Calculated properties

* Pd$_4$GaAs (Pnma): r2SCAN cell volume (24 atoms) 364.8 Å³
* HfP$_2$O$_7$ (P-1): r2SCAN cell volume 1130 Å³, number of formula units Z 8, volume per atom 14.13 Å³
* MgAg$_2$GeS$_4$ (P-42m): PET-OMAD-S (machine-learned potential) cell volume (Z = 1) 174.3 Å³
* SbGa3S4Te2 (Cm): PBEsol cell volume 537.3 Å³, number of formula units Z 2
* Cs2MgSnSe4 (I-42m): PET-MAD-S 1.6 (machine-learned potential) cell volume 535.0 Å³, number of formula units Z 2
* Hf$_2$ZrC$_2$ (R-3m): LDA cell volume (hexagonal axes, Z = 3) 217.4 Å³, volume per atom 14.50 Å³
* K$_3$BiSe$_4$ (Cmmm): LDA cell volume (16 atoms) 467.5 Å³
* TaVC (P31m): r2SCAN cell volume (9 atoms) 111.1 Å³, volume per atom 12.34 Å³
* Bi$_4$Zr$_3$O$_{12}$ (Ccc2): HSE06 cell volume 1150 Å³, number of formula units Z 4, volume per atom 15.13 Å³
* LiMn$_2$O$_3$ (C2/c): MACE-MPA-0 (machine-learned potential) (remark: not the ground state) cell volume (48 atoms) 502.7 Å³, volume per atom 10.47 Å³
* KLaPt2S6 (C2/m): r2SCAN cell volume (20 atoms) 544.6 Å³
* MoRu$_2$Ni (P4/mmm): r2SCAN+rVV10 cell volume 52.49 Å³, number of formula units Z 1, volume per atom 13.12 Å³
* Nb$_2$Pd (P4/nmm): r2SCAN cell volume (6 atoms) 102.0 Å³
* MnRh$_2$Al (Fm-3m): r2SCAN cell volume (16 atoms) 217.0 Å³, volume per atom 13.56 Å³
* CsLuS2 (R-3m): PET-MAD-S 1.6 (machine-learned potential) cell volume (hexagonal axes, 12 atoms) 331.6 Å³, volume per atom 27.63 Å³
* TaPt (P4/mmm): r2SCAN cell volume 32.34 Å³, number of atoms in the cell 2
* α-Ge: PBE cell volume 192.1 Å³, number of atoms in the cell 8
* GeF2 (P41212): PBEsol cell volume (Z = 4) 190.9 Å³, volume per atom 15.91 Å³
* Pd2CuAl (I4/mmm): LDA cell volume (8 atoms) 104.7 Å³
* NiCo2TeO6 (R3): r2SCAN+U cell volume (hexagonal axes) 321.0 Å³, number of formula units Z 3
* GaAlSeS (P3m1): HSE06+D3 cell volume (4 atoms) 94.56 Å³
* KAlTe$_2$ (C2/c): HSE06+D3 cell volume (Z = 16) 2113 Å³
* Ta3Ni (Pm-3m): SCAN cell volume (Z = 1) 63.67 Å³
* In$_2$SbF (P-6m2): LDA cell volume 182.6 Å³, number of atoms in the cell 8
* CaLaPd$_2$Si$_4$ (Amm2): r2SCAN+rVV10 cell volume 304.4 Å³, number of atoms in the cell 16
* HfZrMoIr (P4mm): MS-B86bl cell volume 70.94 Å³, number of atoms in the cell 4
* BaCaAu$_2$ (P4/mmm): PET-OMat-S (machine-learned potential) cell volume (4 atoms) 113.6 Å³, volume per atom 28.39 Å³
* ye'elimite (Ca$_4$Al$_6$O$_{12}$(SO$_4$)) (I-43m): r2SCAN cell volume (54 atoms) 749.5 Å³
* TaNi$_2$Al (P4/mmm): AM05 cell volume (Z = 1) 50.91 Å³, volume per atom 12.73 Å³
* Cu$_{11}$Ga$_9$ (P2/m): r2SCAN cell volume (20 atoms) 273.6 Å³
* RbBiGeS4 (P21/c): PBE0 cell volume 813.7 Å³, number of formula units Z 4
* Gd$_3$Ag$_3$Si$_2$Ge (P-62m): PET-OMat-S (machine-learned potential) cell volume 189.6 Å³, number of formula units Z 1, volume per atom 21.07 Å³